Calculations on orthorhombic BaLaCuTeSe2 (Pnma, no. 62) with r2SCAN+rVV10 shifted to the HSE06 gap yield a static index of refraction (electronic only) of 2.77, a high-frequency relative permittivity of 7.69, a refractive index at a wavelength of 589 nm of 3.23, a birefringence in the long-wavelength limit of 0.032, an optical birefringence at 589 nm of 0.093 and a direct optical absorption onset E_onset at 1 μm⁻¹ of 1.84 eV.

With r2SCAN shifted to the HSE06 gap, we obtain for monoclinic TlCu3Se2 (C2/m, no. 12) a static index of refraction (electronic only) of 3.50, a high-frequency relative permittivity of 12.3, a refractive index at a wavelength of 589 nm of 4.04, a birefringence in the long-wavelength limit of 0.203, an optical birefringence at 589 nm of 0.359 and a direct optical absorption onset E_onset at 1 μm⁻¹ of 1.09 eV.

Calculations on MnIn2Zr2Se6 (C2/m) with r2SCAN+rVV10 shifted to the HSE06 gap yield a static index of refraction (electronic only) of 3.49, a high-frequency relative permittivity of 12.2, a refractive index at a wavelength of 589 nm of 3.44, a birefringence in the long-wavelength limit of 0.412, an optical birefringence at 589 nm of 0.363 and a direct optical absorption onset E_onset at 1 μm⁻¹ of 1.07 eV.

With r2SCAN+rVV10 shifted to the HSE06 gap, we obtain for rhombohedral HgScBr3 (R-3, no. 148) a static index of refraction (electronic only) of 2.04, a high-frequency relative permittivity of 4.18, a refractive index at a wavelength of 589 nm of 2.17, a birefringence in the long-wavelength limit of 0.010, an optical birefringence at 589 nm of 0.010 and a direct optical absorption onset E_onset at 1 μm⁻¹ of 2.53 eV.

Calculations on Na3AsBr6 (P21/c) with r2SCAN+rVV10 shifted to the HSE06 gap yield a static index of refraction (electronic only) of 2.09, a high-frequency relative permittivity of 4.39, a refractive index at a wavelength of 589 nm of 2.21, a birefringence in the long-wavelength limit of 0.014, an optical birefringence at 589 nm of 0.022 and a constringence of 12.

Calculations on monoclinic MgIn2F8 (C2/m, no. 12) with r2SCAN shifted to the HSE06 gap yield a static index of refraction (electronic only) of 1.49, a high-frequency relative permittivity of 2.21, a refractive index at a wavelength of 589 nm of 1.49, a birefringence in the long-wavelength limit of 0.027, an optical birefringence at 589 nm of 0.028 and a constringence of 81.

Calculations on orthorhombic CsCaZrF7 (Cmcm, no. 63) with r2SCAN shifted to the HSE06 gap yield a static index of refraction (electronic only) of 1.48, a high-frequency relative permittivity of 2.20, a refractive index at a wavelength of 589 nm of 1.49, a birefringence in the long-wavelength limit of 0.011, an optical birefringence at 589 nm of 0.011 and a constringence of 87.

Calculations on monoclinic K2LiLaBr6 (P2_1/c, no. 14) with r2SCAN+rVV10 shifted to the HSE06 gap yield a static index of refraction (electronic only) of 1.75, a high-frequency relative permittivity of 3.07, a refractive index at a wavelength of 589 nm of 1.78, a birefringence in the long-wavelength limit of 0.006, an optical birefringence at 589 nm of 0.006 and a constringence of 35.

With r2SCAN+U shifted to the HSE06 gap, we obtain for tetragonal FePaSi2O8 (I-4m2, no. 119) a static index of refraction (electronic only) of 2.02, a high-frequency relative permittivity of 4.07, a refractive index at a wavelength of 589 nm of 2.09, a birefringence in the long-wavelength limit of 0.044, an optical birefringence at 589 nm of 0.048 and a constringence of 18.

Calculations on monoclinic TlLa2NiO6 (P2_1/c, no. 14) with r2SCAN+U shifted to the HSE06 gap yield a static index of refraction (electronic only) of 2.44, a high-frequency relative permittivity of 5.95, a refractive index at a wavelength of 589 nm of 2.96, a birefringence in the long-wavelength limit of 0.225, an optical birefringence at 589 nm of 0.537 and a direct optical absorption onset E_onset at 1 μm⁻¹ of 2.04 eV.

With r2SCAN+rVV10 shifted to the HSE06 gap, we obtain for triclinic Ge2S3Br2 (P-1, no. 2) a static index of refraction (electronic only) of 2.11, a high-frequency relative permittivity of 4.45, a refractive index at a wavelength of 589 nm of 2.18, a birefringence in the long-wavelength limit of 0.013, an optical birefringence at 589 nm of 0.015 and a constringence of 20.

Calculations on monoclinic Pb2(IO3)(PO4) (P2_1/c, no. 14) with r2SCAN shifted to the HSE06 gap yield a static index of refraction (electronic only) of 2.04, a high-frequency relative permittivity of 4.14, a refractive index at a wavelength of 589 nm of 2.09, a birefringence in the long-wavelength limit of 0.068, an optical birefringence at 589 nm of 0.074 and a constringence of 29.

With r2SCAN shifted to the HSE06 gap with spin–orbit coupling, we obtain for K4BiF (Cmcm) a static index of refraction (electronic only) of 2.66, a high-frequency relative permittivity of 7.05, a refractive index at a wavelength of 589 nm of 2.57, a birefringence in the long-wavelength limit of 0.092, an optical birefringence at 589 nm of 0.283 and a direct optical absorption onset E_onset at 1 μm⁻¹ of 0.65 eV.

Calculations on hexagonal RbCr3S3 (P6_3/m, no. 176) with r2SCAN shifted to the HSE06 gap yield a static index of refraction (electronic only) of 2.60, a high-frequency relative permittivity of 6.75, a refractive index at a wavelength of 589 nm of 3.32, a birefringence in the long-wavelength limit of 0.427, an optical birefringence at 589 nm of 1.897 and a direct optical absorption onset E_onset at 1 μm⁻¹ of 1.88 eV.

Calculations on Rb3CaGe2Cl9 (P-3m1) with r2SCAN+rVV10 shifted to the HSE06 gap yield a static index of refraction (electronic only) of 1.92, a high-frequency relative permittivity of 3.68, a refractive index at a wavelength of 589 nm of 2.01, a birefringence in the long-wavelength limit of 0.009, an optical birefringence at 589 nm of 0.014 and a constringence of 12.

Calculations on monoclinic K3CeTb2S6 (C2/m, no. 12) with r2SCAN+rVV10 shifted to the HSE06 gap yield a static index of refraction (electronic only) of 2.01, a high-frequency relative permittivity of 4.03, a refractive index at a wavelength of 589 nm of 2.06, a birefringence in the long-wavelength limit of 0.091, an optical birefringence at 589 nm of 0.105 and a constringence of 25.